First-principles data

the (010) anticotunnite lithium sulphide surface (slab thickness = 5.6 Å) was studied in rSCAN (remark: doubtful: it includes the strain energy of another functional's geometry), where its surface energy σ equals 0.62 J m-2. The (10-10) surface of NiAs-type NbS (space group P63/mmc) was studied in r2SCAN+rVV10, where its surface energy σ equals 1.14 J m-2. Within r2SCAN+rVV10, the (0001) Pb2AcBr2F5 surface (space group #194) is found to have a surface energy σ of 0.09 J m-2. Within r²SCAN, the (111) Sc3Se4 surface (space group #65) is found to have a surface energy σ of 0.64 J m-2. the (101) ordered MgTe0.25Se0.5S0.25 surface (space group #121) was studied in r²SCAN, where its surface energy σ equals 0.64 J m-2. the (112) FeCo4Ga5 surface (space group #123) was studied in r²SCAN, where its surface energy σ equals 1.79 J m-2. The (110) surface of Ti3Sn (space group Cmcm) (ending in TiSn over Ti) was studied in r²SCAN, where its surface energy σ equals 1.50 J m-2. the (103) PaV2Si2C surface (space group #123) was studied in GGA-PBEsol, where its surface energy σ equals 2.48 J m-2. Within r2SCAN+rVV10, the (100) In3O4 surface (space group #227) is found to have a surface energy σ of 0.71 J m-2. Within r2SCAN+rVV10, the (11-2) La6SiP2Se3 surface (space group #12) (La6SiP2Se3-terminated, with La6SiP2Se3 beneath) is found to have a surface energy σ of 0.78 J m-2. Within r²SCAN, the (001) Ag2SiS3 surface (space group #14) is found to have a surface energy σ of 0.22 J m-2. Within HSE, the (101) HfV2Ga4 surface (space group #139) (slab thickness = 8.0 Å) (remark: doubtful: it includes the strain energy of another functional's geometry) is found to have a surface energy σ of 1.65 J m-2. The (110) surface of Co2Mn3O8 (space group Pmn21) (ending in O over Mn (out of MnO), O (out of MnO2), MnO (out of MnO2), O (out of MnO), O and MnO) was studied in r2SCAN+U, where its surface energy σ equals 1.65 J m-2. Within HSE, a (100)-oriented surface of K3VO4 (tripotassium vanadate) (space group #121) (slab thickness = 8.3 Å) is found to have a surface energy σ of 0.46 J m-2. the (110) thortveitite-type magnesium diarsenate surface was studied in r²SCAN, where its surface energy σ equals 0.61 J m-2. the (100) CaMgS2 surface (space group #227) was studied in r2SCAN+rVV10, where its surface energy σ equals 0.60 J m-2.